When SrSc2HfO6 (P-3m1) is calculated with DFT (PBEsol), the conventional cell volume (Z = 1) is 133.7 Å³.
We ran DFT (PBEsol) on AlNbC2 (P3m1) and found that its conventional cell volume (Z = 1) is 48.99 Å³ and its volume per atom is 12.25 Å³.
We ran DFT (PBE) on SrCd3O4 (Pm-3m) and found that its conventional cell volume is 116.2 Å³ and its number of atoms in the cell is 8.
We ran TM on CaRuPtSi2 (I-4m2) and found that its conventional cell volume is 165.9 Å³, its number of formula units Z is 2 and its volume per atom is 16.59 Å³.
We ran PET-OMat-S (machine-learned potential) on Cr2Fe5 (I4/mmm) and found that its conventional cell volume is 159.9 Å³, its number of formula units Z is 2 and its volume per atom is 11.42 Å³.
When Ni6Ge2B (P-62m) is calculated with DFT (r2SCAN), the conventional cell volume is 95.76 Å³ and the number of atoms in the cell is 9.
We ran r2SCAN+SOC on PtAu3 (Pmmm) and found that its conventional cell volume is 67.15 Å³ and its number of atoms in the cell is 4.
We ran r2SCAN+D3(BJ)-ATM on Y5N4 (R-3m) and found that its conventional cell volume (hexagonal axes, 27 atoms) is 448.6 Å³.
We ran PBE+U on AgFeGe2O6 (C222) and found that its conventional cell volume is 342.0 Å³ and its number of atoms in the cell is 20.
We ran DFT (PBEsol) on In5GaAs6 (P-4m2) and found that its conventional cell volume (Z = 1) is 327.0 Å³.
We ran r2SCAN+rVV10 on TlLaS2 (R-3m) and found that its conventional cell volume (hexagonal axes) is 346.1 Å³, its number of atoms in the cell is 12 and its volume per atom is 28.84 Å³.
When ZrW4Se10 (P-3m1) is calculated with rev-vdW-DF2, the conventional cell volume is 317.2 Å³, the number of atoms in the cell is 15 and the volume per atom is 21.15 Å³.
When Cr3Pt12Al (P4/mmm) is calculated with DFT (r2SCAN), the conventional cell volume is 237.0 Å³, the number of atoms in the cell is 16 and the volume per atom is 14.81 Å³.
When Li2Ca3 (R-3m) is calculated with PBE+D3, the conventional cell volume (hexagonal axes) is 477.8 Å³, the number of atoms in the cell is 15 and the volume per atom is 31.85 Å³.
When SnPb3Te4 (Pm-3m) is calculated with MACE-MPA-0 (machine-learned potential), the conventional cell volume (8 atoms) is 278.0 Å³.
When ScPd2Bi (I4/mmm) is calculated with r2SCAN+rVV10, the conventional cell volume (Z = 2) is 147.7 Å³ and the volume per atom is 18.46 Å³.